Calculated properties

Al₁₇O₂₁N₃ (space group Cm, monoclinic) by r²SCAN+rVV10 -> conventional cell volume (Z = 2) 747.8 Å³
WVKCl₆ (space group P1, triclinic) by HSE06 -> volume of the unit cell 269.1 Å³, number of formula units Z 1
Sr2FeNbO6 (space group Fm-3m) by HSE06 (remark: not the ground state; doubtful: two programs disagree under PBEsol) -> volume of the conventional unit cell (40 atoms) 499.7 Å³
MnSr₄O₆ (space group I4/mmm, tetragonal) by r²SCAN -> cell volume 318.1 Å³, number of atoms in the cell 22, volume per atom 14.46 Å³
La3AlCrTe7 (space group P63) by r²SCAN -> volume of the unit cell (24 atoms) 770.4 Å³
MgMo₄GeC₂ (space group P-6m2, hexagonal) by r²SCAN+SOC -> unit cell volume 110.7 Å³, number of formula units Z 1
GaCuC₄N₄ (space group P-43m, cubic) by PET-OMAD-S (machine-learned potential) -> volume of the unit cell 194.4 Å³, number of formula units Z 1
ordered Ca₀.₅Sr₀.₅HfO₃ (space group P4/mmm, tetragonal) by PBEsol -> volume of the unit cell 137.7 Å³, number of atoms in the cell 10
CeNiAl4 (space group Cmcm) by r²SCAN -> unit cell volume (24 atoms) 418.1 Å³, volume per atom 17.42 Å³
Nb₂TaHfC₂N₂ (space group I4/mmm, tetragonal) by r²SCAN -> cell volume (Z = 2) 178.9 Å³, volume per atom 11.18 Å³
Mn2Ni2GeTe (space group P-4m2) by r²SCAN -> unit-cell volume (Z = 1) 95.88 Å³
CdO (space group P42/mnm) by PBE -> conventional cell volume 144.0 Å³, number of formula units Z 4, volume per atom 18.00 Å³
Cr₂V (space group Fd-3m, cubic) by PBEsol -> volume of the unit cell (Z = 8) 291.4 Å³, volume per atom 12.14 Å³
TaSrNO₂ (space group P4mm, tetragonal) by HISS+SOC -> unit cell volume (5 atoms) 66.24 Å³, volume per atom 13.25 Å³
CuCr2O4 (space group Pnma) by r²SCAN+U -> volume of the conventional unit cell (28 atoms) 280.6 Å³
BeZn₂CdTe₄ (space group Pmc2₁, orthorhombic) by r²SCAN+rVV10 -> cell volume (Z = 4) 896.6 Å³, volume per atom 28.02 Å³
PbBa₃Se₄ (space group Pm-3m, cubic) by PBEsol -> volume of the conventional unit cell (Z = 1) 268.4 Å³
alpha-quartz GeO₂ by SCAN -> cell volume (Z = 3) 121.1 Å³
CdSn5Te6 (space group C2/m) by r²SCAN -> volume of the conventional unit cell (24 atoms) 757.9 Å³
AuLi₂PO₄ (space group Pmn2₁, orthorhombic) by HSE06 -> unit-cell volume 191.8 Å³, number of atoms in the cell 16, volume per atom 11.99 Å³
InCu₃SrO₄ (space group Ama2, orthorhombic) by SevenNet-l3i5 (machine-learned potential) -> unit cell volume (Z = 4) 509.5 Å³
BaCa2Te3 (space group P-3m1) by r²SCAN+rVV10 -> conventional cell volume (12 atoms) 425.8 Å³
CdPb₂TeO₆ (space group Fm-3m, cubic) by PBEsol -> volume of the conventional unit cell (40 atoms) 560.2 Å³
TiGe₂N₄ (space group R-3, rhombohedral) by r²SCAN -> cell volume V (hexagonal axes, 126 atoms) 1628 Å³
Ca4GeTe5 (space group I4) by HSE06 -> unit cell volume 633.6 Å³, number of formula units Z 2
Zn₃Cd₄S₆Se (space group R3m, rhombohedral) by r²SCAN -> volume of the conventional unit cell (hexagonal axes) 976.3 Å³, number of atoms in the cell 42
AgLaOS (space group P4/nmm, tetragonal) by r²SCAN+rVV10 -> unit cell volume 148.0 Å³, number of formula units Z 2
Zr₂HfN₃ (space group P-6m2, hexagonal) by r²SCAN -> volume of the unit cell (12 atoms) 142.9 Å³
sperrylite (PtAs₂) by PET-OMAD-S (machine-learned potential) -> volume of the conventional unit cell (12 atoms) 215.0 Å³
Nb4Au3 (space group P6/mmm) by PBEsol -> volume of the unit cell 122.1 Å³, number of atoms in the cell 7
KLaTe2 (space group R-3m) by r²SCAN -> unit cell volume (hexagonal axes) 471.2 Å³, number of atoms in the cell 12
MoNbN (space group P3m1, trigonal) by PBEsol -> volume of the conventional unit cell 38.24 Å³, number of formula units Z 1